[r2SCAN+SOC] LaNbO6Sr2 (P21/c, monoclinic), mobile holes (h⁺) (remark: The holes are so heavy that they may hop rather than move in bands, which the calculation assumes): 300 K Seebeck coefficient when doped to 1e+18 carriers per cubic centimeter = 777 μV K⁻¹, 300 K Seebeck coefficient when doped to 1e+19 carriers per cubic centimeter = 579 μV K⁻¹, 300 K Seebeck coefficient when doped to 1e+20 carriers per cubic centimeter = 381 μV K⁻¹, 300 K Seebeck coefficient when doped to 1e+21 carriers per cubic centimeter = 184 μV K⁻¹
[r2SCAN+SOC] BiWSbO6 (C2), holes: 300 K Seebeck coefficient when doped to 1e+18 carriers per cubic centimeter = 658 μV K⁻¹, 300 K Seebeck coefficient when doped to 1e+19 carriers per cubic centimeter = 460 μV K⁻¹, 300 K Seebeck coefficient when doped to 1e+20 carriers per cubic centimeter = 265 μV K⁻¹, 300 K Seebeck coefficient when doped to 1e+21 carriers per cubic centimeter = 86 μV K⁻¹
[r2SCAN+SOC] barium calcium carbonate (P321, trigonal), mobile holes (h⁺): 300 K Seebeck coefficient when doped to 1e+18 carriers per cubic centimeter = 696 μV K⁻¹, 300 K Seebeck coefficient when doped to 1e+19 carriers per cubic centimeter = 498 μV K⁻¹, 300 K Seebeck coefficient when doped to 1e+20 carriers per cubic centimeter = 302 μV K⁻¹, 300 K Seebeck coefficient when doped to 1e+21 carriers per cubic centimeter = 123 μV K⁻¹
[HSE06+SOC] Li2PtH6 (Fm-3m), electrons: 300 K Seebeck coefficient when doped to 1e+18 carriers per cubic centimeter = -472 μV K⁻¹, 300 K Seebeck coefficient when doped to 1e+19 carriers per cubic centimeter = -277 μV K⁻¹, 300 K Seebeck coefficient when doped to 1e+20 carriers per cubic centimeter = -107 μV K⁻¹, 300 K Seebeck coefficient when doped to 1e+21 carriers per cubic centimeter = -26 μV K⁻¹
[HSE06+SOC] CsMo3S3 (P63/m, hexagonal), mobile holes (h⁺): 300 K Seebeck coefficient when doped to 1e+18 carriers per cubic centimeter = 0 μV K⁻¹, 300 K Seebeck coefficient when doped to 1e+19 carriers per cubic centimeter = 2 μV K⁻¹
[r2SCAN+SOC] K2NiF4-type dicalcium germanate, electrons in the conduction band: 300 K Seebeck coefficient when doped to 1e+18 carriers per cubic centimeter = -392 μV K⁻¹, 300 K Seebeck coefficient when doped to 1e+19 carriers per cubic centimeter = -202 μV K⁻¹, 300 K Seebeck coefficient when doped to 1e+20 carriers per cubic centimeter = -64 μV K⁻¹
[r2SCAN+SOC] H26Mg7Sr6 (C2/m, monoclinic), mobile holes (h⁺): 300 K Seebeck coefficient when doped to 1e+18 carriers per cubic centimeter = 640 μV K⁻¹, 300 K Seebeck coefficient when doped to 1e+19 carriers per cubic centimeter = 441 μV K⁻¹, 300 K Seebeck coefficient when doped to 1e+20 carriers per cubic centimeter = 244 μV K⁻¹, 300 K Seebeck coefficient when doped to 1e+21 carriers per cubic centimeter = 51 μV K⁻¹
[HSE06+SOC] Ba3In2O5Te (P4/mmm, tetragonal), electrons in the conduction band: 300 K Seebeck coefficient when doped to 1e+18 carriers per cubic centimeter = -300 μV K⁻¹, 300 K Seebeck coefficient when doped to 1e+19 carriers per cubic centimeter = -126 μV K⁻¹, 300 K Seebeck coefficient when doped to 1e+20 carriers per cubic centimeter = -34 μV K⁻¹